Within r2SCAN+rVV10, at 0 K, by one route, monoclinic Pb2TeO5 [#15] is found to have a spontaneous polarisation of 0.0 μC/cm².

Within r2SCAN, at 0 K, by one route, orthorhombic Li2GeO3 [#36] is found to have a spontaneous polarisation of 78.7 μC/cm².

LiH4BO4 [P2] was studied in r2SCAN+rVV10, at 0 K, by one route, where its spontaneous polarisation equals 59.2 μC/cm².

orthorhombic PbGe2S3 [#36] was studied in vdW-DF3-opt2, at 0 K, by one route, where its spontaneous polarisation equals 61.1 μC/cm².

Within r2SCAN+rVV10, at 0 K, by one route, K2OsO2(OH)4 [I4/mmm] is found to have a spontaneous polarisation of 0.0 μC/cm².

Within r2SCAN, at 0 K, by one route, rhombohedral NaLiCa2Cl6 (sodium lithium calcium chloride) [#146] is found to have a spontaneous polarisation of 21.5 μC/cm².

Within r2SCAN, at 0 K, by one route, rhombohedral WO3 (tungsten oxide) [#161] is found to have a spontaneous polarisation of 69.3 μC/cm².

Rb6HgS4 [P63mc] was studied in r2SCAN+rVV10, at 0 K, by one route, where its spontaneous polarisation equals 2.0 μC/cm².